{"compound": "GeNb2O6", "space_group": "Cc", "system": "electrons", "method": "HSE06 with spin–orbit coupling", "peak τ-scaled power factor σS²/τ at 300 K [×10¹⁰ W/(m K² s)]": 16, "peak τ-scaled power factor σS²/τ at 600 K [×10¹⁰ W/(m K² s)]": 21, "peak τ-scaled power factor σS²/τ at 900 K [×10¹⁰ W/(m K² s)]": 24}
{"compound": "(311) alpha-tantalum metal surface", "system": "6.4 Å thick film", "experimental value": "Ta (bcc, Im-3m): mean surface energy = 2.8 J/m²", "method": "PBEsol", "surface energy γ [J/m^2]": 3.02}
{"compound": "barytocalcite barium calcium carbonate", "method": "r2SCAN", "electric field gradient (EFG) V_zz at barium nuclei [×10²¹ V/m²]": 5.32, "Ba quadrupolar asymmetry parameter η_Q": 0.85, "magnitude of the Ba quadrupole coupling constant [MHz]": 30.4, "highest ν_NQR(Ba) [MHz]": 16.9, "electric field gradient (EFG) V_zz at calcium nuclei [×10²¹ V/m²]": 0.99, "Ca quadrupolar asymmetry parameter η_Q": 0.35}
{"compound": "Ba₂SrZr₃O₉", "space_group": "No. 6", "system": "lattice fixed to that of Ba₂SrTi₃O₉", "method": "HSE06", "calculated min. direct gap [eV]": 5.208}
{"compound": "CrNi₃Sb₄", "space_group": "No. 164", "method": "r2SCAN+DMFT at 600 K with a fixed double counting, paramagnetic", "DMFT gap in the paramagnetic phase [eV]": 0.0, "max. local √⟨m_z²⟩ (DMFT) [μ_B]": 3.71, "largest screened local moment along one axis from paramagnetic DMFT [μ_B]": 3.49}
{"compound": "NaFeCl3", "space_group": "P21/m", "method": "HSE06", "calculated bandgap [eV]": 3.75}
{"compound": "I4/mcm Ta2B(001) on F-43m BeTe(110), fit 2", "method": "r2SCAN+rVV10 with HSE06 band edges", "remark": "this method failed a lab check: a barrier's change between two metals on one substrate", "Schottky barrier height for electrons [eV]": 1.25, "Schottky barrier height for holes [eV]": 1.13}
{"compound": "P63/mmc Ti2AlN(0001) on I-42d ZnSnSb2(110)", "method": "r2SCAN+rVV10", "remark": "this method failed a lab check: work of separation", "separation work [J/m^2]": 2.78}
{"compound": "ordered GaAs₀.₅Sb₀.₅", "space_group": "No. 31", "system": "Si-for-Ga substitution (next to 1 As and 3 Sb), 1 of 16 replaced", "method": "LDA", "remark": "doubtful: it includes the strain energy of another functional's geometry", "substitutional energy [eV]": 1.27}
{"compound": "6H-SiC(0001) covered by Lu", "method": "r2SCAN with HSE06 band edges", "remark": "this method failed its lab check", "Schottky barrier height for electrons [eV]": 0.65, "Schottky barrier height for holes [eV]": 2.25}
{"compound": "MnPS₃ (manganese phosphorus trisulfide)", "space_group": "No. 162", "method": "r2SCAN+rVV10", "electron mass m* in the basal (ab) plane [m0]": 0.83, "effective mass of electrons along the crystallographic c axis [m0]": 7.5}
{"compound": "V₇Te₁₂", "space_group": "No. 12", "method": "r2SCAN+rVV10", "remark": "metallic, and in good metals electrons carry most of the heat", "bulk-to-shear modulus ratio": 1.81, "longitudinal wave velocity [km/s]": 3.30, "shear sound velocity [km/s]": 1.86, "average sound velocity [km/s]": 2.07, "θ_D [K]": 210, "minimum lattice contribution to the thermal conductivity [W m-1 K-1]": 0.45}
{"compound": "Sn₃Se₄Te₂", "space_group": "No. 164", "system": "uniaxial [112̄0] strain of +1.6%, laterally clamped", "method": "r2SCAN+D3(BJ)+SOC", "calculated bandgap [eV]": 0.00}
{"compound": "BaSr₃Ti₄O₁₂", "space_group": "No. 107", "system": "O vacancy, Wyckoff site 8c, atomic coordinates 0.25, 0.25, 0.51", "method": "HSE06", "remark": "further charges may be stable; By its imaginary polar vibration the perfect crystal would distort at 0 K, and these numbers are for the undistorted form", "double donor level (2+/+) above E_v [eV]": 3.46, "double donor level (2+/+) below E_c [eV]": 0.00}
{"compound": "KTlSe", "space_group": "No. 31", "method": "r2SCAN+rVV10", "calculated bandgap [eV]": 1.30}
{"compound": "zinc-blende CdS", "space_group": "F-43m", "system": "O on S's site, in the growth that favours it most", "method": "r2SCAN with HSE06 band edges", "ΔE_f(q = +2) with the Fermi energy at the VBM [eV]": 1.08, "ΔE_f(q = 0) with the Fermi energy at the VBM [eV]": 0.50, "ΔE_f(q = -1) with the Fermi energy at the VBM [eV]": 3.38}
{"compound": "Na₄Ce₃ThS₈", "space_group": "No. 166", "method": "r2SCAN", "total magnetic moment per atom [Bohr magnetons per atom]": 0.24}
{"compound": "Rb3InOS2", "space_group": "C2/m", "method": "r2SCAN with spin–orbit coupling", "E_g (r2SCAN+SOC) [eV]": 2.53}
{"compound": "La₆Sb₃P₂Te", "space_group": "No. 12", "method": "r2SCAN+rVV10", "visible light transmission (VLT) through a 10 nm film [%]": 45, "width of the hyperbolic region [eV]": 0.00, "average interband ε₂ between 800 and 2500 nm": 2.5}
{"compound": "Rh₂VGe", "space_group": "No. 139", "method": "r2SCAN", "average Bader volume of Rh [Å³]": 15.9, "average Bader volume of V [Å³]": 9.4, "average Bader volume of Ge [Å³]": 13.4}
{"compound": "(110) beta-Ca₃Al₂N₄ surface", "system": "terminated by Ca over N, from the bulk band edges", "method": "HSE06", "E_vac − E_VBM [eV]": 3.61}
{"compound": "CsRbCoBr₄", "space_group": "No. 11", "method": "r2SCAN+U+rVV10", "splitting between the top valence band and the next same-spin band [eV]": 0.00}
{"compound": "K₄V₂O₃(SO₄)₄", "space_group": "No. 2", "method": "HSE06", "calculated lowest direct bandgap [eV]": 3.44, "calculated band gap including spin-orbit coupling [eV]": 3.44}
{"compound": "CrCoGaC", "space_group": "No. 164", "method": "r2SCAN", "total magnetic moment per atom [Bohr magnetons per atom]": 0.00}
{"compound": "HfFeCo₂", "space_group": "No. 166", "method": "r2SCAN", "electric field gradient (EFG) V_zz at cobalt nuclei [×10²¹ V/m²]": 5.15, "Co quadrupolar asymmetry parameter η_Q": 0.66, "magnitude of the Co quadrupole coupling constant [MHz]": 52.3, "highest ν_NQR(Co) [MHz]": 10.7}
{"compound": "SnI₂O₆F₂", "space_group": "No. 4", "system": "2D sheet, 1 ML", "method": "HSE06+D3", "cleavage energy [J/m^2]": 0.34}
{"compound": "RbCu3S2", "space_group": "C2/m", "system": "electrons", "method": "r2SCAN with spin–orbit coupling", "remark": "The undoped crystal's own electrons and holes change the coefficient by 10 μV/K or more up to 10¹⁸ per cm³ at 900 K, and the second set's often at heavier doping and lower temperature too. Those values hang on the gap, and on giving electrons and holes the same relaxation time. r2SCAN usually makes a gap too narrow. HSE06 gives these bands a gap of 1.54 eV", "peak τ-scaled power factor σS²/τ at 300 K [×10¹⁰ W/(m K² s)]": 2.1, "peak τ-scaled power factor σS²/τ at 600 K [×10¹⁰ W/(m K² s)]": 9.2, "peak τ-scaled power factor σS²/τ at 900 K [×10¹⁰ W/(m K² s)]": 21}
{"compound": "K₄PdP₂S₈", "space_group": "No. 2", "method": "r2SCAN+rVV10", "shortest P–S distance [Å]": 2.01, "shortest Pd–S distance [Å]": 2.35, "shortest K–S distance [Å]": 3.08}
{"compound": "SO₂ (sulphur dioxide)", "space_group": "No. 9", "method": "LAK", "harmonic average of the effective mass of holes over crystal directions [m0]": 4.503}
{"compound": "(010) γ-lithium orthothiophosphate surface", "system": "terminated by Li₂S₂ over PS", "method": "r2SCAN", "surface energy γ [J/m^2]": 0.27}
{"compound": "(101) Ca₂Pt₄P₃ surface", "space_group": "No. 119", "system": "terminated by Pt over P, Pt, P, Pt and P", "method": "r2SCAN", "vacuum work function [eV]": 5.12}
{"compound": "Cr₂C (dichromium carbide)", "space_group": "No. 164", "method": "r2SCAN", "density ρ [g/cm³]": 6.35, "cohesive energy [eV atom⁻¹]": 4.78, "DOS at E_F [per eV per atom]": 0.715}